First-principles data

Compound & Space group & System & Theory & Remark & Result \\
\hline
YMnSiN & P4/nmm & (100) surface, 7.2 Å film & DFT-r2SCAN & doubtful: it includes the strain energy of another functional's geometry & surface energy 1.7 J/m² \\
RbCuMnSe$_{2}$ & I$\bar{4}$m2, No. 119 & - & DFT-r2SCAN & - & mean Bader basin volume (Rb) 27.4 Å³; mean Bader basin volume (Cu) 14.9 Å³; mean Bader basin volume (Mn) 13.4 Å³; mean Bader basin volume (Se) 32.2 Å³ \\